Computed values

According to r²SCAN with HSE06 band edges, Mg_i in Bi6MgO8(SO4)2 (C2) (at the defect's most favorable μ limit) (remark: further charges may be stable) has a defect formation energy at mid-gap of 2.01 eV.

At the r²SCAN+rVV10 shifted to the HSE06 gap level, ordered Ba0.5Sr0.5Te0.5S0.5 (R3m) shows a calculated excess of the optical onset over the energy gap of 0.54 eV, a direct absorption onset at α = 10 μm⁻¹ of 3.19 eV, an absorption coefficient at 589 nm from direct transitions of 0.00 per μm and a maximum theoretical PV efficiency for a 0.5-micrometer-thick absorber (direct absorption only) of 4.7 %.

At the r²SCAN+U level, Ba2Mn(OH)6 (P2_1/c) shows a phonon cut-off frequency ν_max of 3736 1/cm, a highest longitudinal-optic mode frequency at the Brillouin zone centre of 3736 1/cm, a DOS-weighted average phonon frequency ωav of 803 1/cm, a Debye temperature from the mean phonon frequency of 1541 K, a largest frequency gap in the phonon band structure of 2729 1/cm and a zero-point vibrational energy of 149.4 meV per atom.

According to r2SCAN meta-GGA, Hf4ZrN6 (Cmcm) has a magnetic moment per atom of 0.00 μB/atom.

At the r²SCAN+U level, Li5WO5 (C2/m) shows a density of states effective mass for electrons of 3.5 m_0, an effective conduction band density of states (300 K) of 1.6e+20 cm^-3, a separation between the lowest conduction band and the next one of the same spin of 0.54 eV, a hole effective mass of 5.2 m_0, a hole density-of-states effective mass of 11 m_0 and a hole effective density of states (Nv) at 300 K of 9.6e+20 cm^-3.

At the MACE-MPA-0 (machine-learned potential) level, Nb2AuC (P6_3/mmc) shows a V/N of 15.2 A^3/atom.

At the DD-r²SCANH level, Y2S3 (P21/m) shows a calculated E_gap of 2.82 eV. Experiment gives Y2S3 (monoclinic, P21/m) a band gap of 2.58 eV.

According to SCAN+rVV10, the (100) surface of SbAlTe3 (P-1) (8.1 Å film) (remark: doubtful: it includes the strain energy of another functional's geometry) has a γ_surf of 0.17 J/m^2.

According to r²SCAN+rVV10, La8Ge3Se4S (R-3m) has a lightness (L*) of 61, a CIELAB red-green coordinate a* of 2, a b* coordinate in CIELAB colour space of -1 and a CIE 1976 a,b chroma of 2.

According to r²SCAN+U+rVV10, RbInCrCl6 (C2) has a magnetic moment per atom of 0.00 μB/atom.

According to r²SCAN+rVV10, Ta2Te (P4/nmm) has a lightness (L*) of 76, a CIELAB red-green coordinate a* of 2, a b* coordinate in CIELAB colour space of 5 and a CIE 1976 a,b chroma of 5.

At the r2SCAN meta-GGA level, CoRuGaAl (F-43m) shows a lightness (L*) of 76, a CIELAB red-green coordinate a* of 0.00, a b* coordinate in CIELAB colour space of 8 and a CIE 1976 a,b chroma of 8.

At the r²SCAN+rVV10 level, CsHgHfTe3 (P-1) shows a magnitude of e²qQ/h at the Hf site of 858 MHz and a highest Hf NQR frequency of 183 MHz.

According to r²SCAN+rVV10, ordered Hg0.4Cd0.4Zn0.2Se (I-4m2) has a calculated direct band gap with SOC of 0.19 eV.

At the r2SCAN meta-GGA level, Ba3ZnTe2O9 (P-3m1) shows a N_5d(EF) of Ba in states/(eV·Ba atom) of 0.001, a N_3d(EF) of Zn in states/(eV·Zn atom) of 0.002, a N_5s(EF) of Te in states/(eV·Te atom) of 0.035, a N_5p(EF) of Te in states/(eV·Te atom) of 0.010 and a N_2p(EF) of O in states/(eV·O atom) of 0.014.

According to r²SCAN+U, Cr2Ti3Sb(PO4)6 (P1) has an electric field gradient (EFG) Vzz at antimony nuclei of -16.0 ×10²¹ V/m², an asymmetry parameter η of the Sb EFG tensor of 0.30, a magnitude of e²qQ/h at the Sb site of 210 MHz and a highest Sb NQR frequency of 61.9 MHz.